Calculations on orthorhombic In3AlP2 in Ibam, No. 72 (on the lattice of Na3AlP2) with PET-OMAD-S (machine-learned potential) yield a frequency of the lowest Γ-point optical mode (negative values denote imaginary frequencies) of -45.48 cm^-1.

With r2SCAN+rVV10, we obtain for the neutral V_Pb defect in rock-salt lead selenide in Fm-3m, No. 225 a net magnetic moment of the vacancy supercell relative to the pristine supercell of 0.00 μ_B.

Calculations on triclinic Ba2Ir7O18 in P-1, No. 2 with DFT (r2SCAN) yield a DOS at the Fermi level of 0.35 per eV per atom.

Calculations on monoclinic Ag3NpSe4 in C2/m, No. 12 with DFT (r2SCAN) yield a mean energy of the filled selenium 4p states measured from the Fermi level of -2.99 eV.

With r2SCAN+rVV10, we obtain for Cs4B9Se9 in P-1 a hull distance of 0.0 meV atom⁻¹, a cohesion energy of 4.54 eV/atom and a crystallographic density Dx of 3.88 g cm⁻³.

Calculations on rhombohedral CaSc2Au4In in R-3m, No. 166 with DFT (r2SCAN) yield a Ca 3d partial density of states at the Fermi level per eV per Ca atom of 0.20, a Sc 3d partial density of states at the Fermi level per eV per Sc atom of 0.73, an Au 5d partial density of states at the Fermi level per eV per Au atom of 0.059, an In 5s partial density of states at the Fermi level per eV per In atom of 0.024 and an In 5p partial density of states at the Fermi level per eV per In atom of 0.36.

Calculations on cubic Rb4Pa3UO12 in Im-3m, No. 229 with DFT (r2SCAN) yield a conduction-band effective mass of 16.00 mₑ.

Calculations on triclinic C10H21Cl2N3OPt in P-1, No. 2 with r2SCAN+rVV10 shifted to the HSE06 gap yield a direct absorption edge (α = 1 μm⁻¹) of 5.08 eV, a computed E_onset − Eg of 0.10 eV, a direct absorption edge (α = 10 μm⁻¹) of 6.39 eV, a direct-transition absorption coefficient α(589 nm) of 0.00 per μm and an ideal solar cell efficiency for a 0.5 μm thick absorber with direct absorption only of 0.0 %.

Calculations on SmRhIn in P-62m with DFT (r2SCAN) yield an avg. Im ε_inter for λ from 800 to 2500 nm of 44.

Calculations on cubic Ti3V in Fm-3m, No. 225 with DFT (r2SCAN) yield a net spin moment of 0.07 μB per atom.

With DFT (r2SCAN), we obtain for BaLaGaO4 in P212121 a maximum longitudinal piezoelectric coefficient e33* of 0.01 C/m2, a maximum d33 over all directions of 0.3 pC/N, a highest piezoelectric d constant for shear deformation of 2.6 pC/N, an abs(dh) of 0.0 pC/N, a largest longitudinal piezoelectric voltage constant of 1.5 mV m/N and a max. thickness-mode k² of 0.0 %.

With DFT (r2SCAN), we obtain for tetragonal Sr2Rh3PtGe4 in P-4m2, No. 115 an unscreened free-electron (Drude) plasma energy of 3.79 eV, a smallest principal Drude plasma energy ħω_p of 2.25 eV, a lowest plasmon energy ħω_pl of 14.21 eV, a quasi-static Q_LSPR (−ε1/ε2) at 633 nm of 0.71, an αs (opaque sample) of 37 % and a visible light transmittance of a 10 nm film of 41 %.